When Ca3CdLa3Pb in R-3m is calculated with r2SCAN meta-GGA, the unit cell volume (hexagonal axes, 24 atoms) is 791.7 Å³.
We ran MACE-MPA-0+D3(BJ) (machine-learned potential) on InGeS3 in C2/m and found that its conventional cell volume (Z = 4) is 460.7 Å³.
We ran MACE-MPA-0 (machine-learned potential) on AgLiO6Sb2 in R32 and found that its cell volume (hexagonal axes, Z = 3) is 355.0 Å³ and its volume per atom is 11.83 Å³.
We ran r²SCAN+rVV10 on C7H2NBr3 in P21/m and found that its unit cell volume is 417.0 Å³ and its number of atoms in the cell is 26.
When Li2O6PbW in P4/m is calculated with revPBE, the cell volume is 127.5 Å³ and the number of formula units Z is 1.
We ran DFT (PBEsol) on GeN4O2Si3 in P1 and found that its volume of the conventional unit cell is 123.9 Å³ and its number of formula units Z is 1.
When BaMgLa2O5 in Immm is calculated with r2SCAN meta-GGA, the conventional cell volume (18 atoms) is 279.3 Å³ and the volume per atom is 15.52 Å³.
We ran vdW-DF-C09 on β-H2NiO2 and found that its volume of the conventional unit cell (5 atoms) is 35.97 Å³.
When Fe14CoSi in Cmmm is calculated with r2SCAN meta-GGA, the conventional cell volume (32 atoms) is 370.9 Å³.
We ran SevenNet-0 (machine-learned potential) on ScCu4Au in F-43m and found that its volume of the unit cell (24 atoms) is 339.8 Å³.
We ran PET-OMat-S (machine-learned potential) on Ir4Ga3Al in P4/mmm and found that its cell volume is 113.2 Å³, its number of formula units Z is 1 and its volume per atom is 14.15 Å³.
We ran r2SCAN meta-GGA on CeFO in P4/nmm and found that its conventional cell volume is 93.12 Å³ and its number of atoms in the cell is 6.
We ran PET-OMat-S (machine-learned potential) on AgZn2AlO4 in I-42m and found that its unit cell volume (Z = 2) is 202.1 Å³.
We ran r2SCAN meta-GGA on Cd3S8Zn5 in P3m1 and found that its cell volume V is 346.1 Å³, its number of formula units Z is 1 and its volume per atom is 21.63 Å³.
We ran r2SCAN meta-GGA on Ge2Sn in Imma and found that its volume of the conventional unit cell is 320.2 Å³ and its number of atoms in the cell is 12.
When InMg3Pb2Pd2Ru in Amm2 is calculated with HISS, the volume of the conventional unit cell (Z = 2) is 344.9 Å³ and the volume per atom is 19.16 Å³.
When Ba14GdKNi16O32 in Pm is calculated with r²SCAN+U, the cell volume V is 998.4 Å³ and the number of atoms in the cell is 64.
When Ag2CdGeSe2Te2 in C2 is calculated with r2SCAN meta-GGA, the unit cell volume (Z = 2) is 466.7 Å³.
When Al3GeIrSnY3 in P-6 is calculated with DFT (PBEsol), the cell volume is 182.1 Å³ and the number of formula units Z is 1.
We ran r2SCAN meta-GGA on B6C3Ce2Th in R-3m and found that its conventional cell volume (hexagonal axes) is 431.3 Å³ and its number of formula units Z is 3.
When Al5Lu in P6/mmm is calculated with DFT (PBE), the unit cell volume (Z = 1) is 113.0 Å³.
When BaIr2Si2 in I4/mmm is calculated with SevenNet-l3i5 (machine-learned potential), the cell volume (10 atoms) is 206.3 Å³ and the volume per atom is 20.63 Å³.
We ran PET-OMat-S (machine-learned potential) on Ba2LaO6Ta in Pmm2 and found that its volume of the conventional unit cell is 187.1 Å³ and its number of formula units Z is 1.
We ran DFT (PBE) on LuCo4Ge2 in P42/mnm and found that its unit cell volume is 190.8 Å³ and its number of formula units Z is 2.
When CGeSi in I41md is calculated with HSE12, the unit cell volume (Z = 4) is 167.6 Å³.
We ran vdW-DF2 on RhPtCu2Te8 in C2/m and found that its volume of the conventional unit cell (Z = 2) is 708.4 Å³.
We ran rev-vdW-DF2 on F4InLi in Cmmm and found that its cell volume is 151.5 Å³, its number of atoms in the cell is 12 and its volume per atom is 12.63 Å³.
We ran HSE06+D3 on BiS2Tl in R-3m and found that its volume of the conventional unit cell (hexagonal axes, Z = 3) is 310.1 Å³.
When N2SrTh in I41/amd is calculated with r²SCAN+rVV10, the conventional cell volume (Z = 4) is 287.7 Å³ and the volume per atom is 17.98 Å³.
We ran BEEF-vdW on Nb2Ru3Sn2 in R3m and found that its cell volume (hexagonal axes, 21 atoms) is 376.5 Å³.
We ran r²SCAN+U on NiO6Y2Zn in R-3 and found that its unit cell volume (hexagonal axes) is 321.0 Å³, its number of atoms in the cell is 30 and its volume per atom is 10.70 Å³.
When O2Si in Imma is calculated with non-SCC DFTB (tight binding), the unit-cell volume is 428.8 Å³ and the number of formula units Z is 8.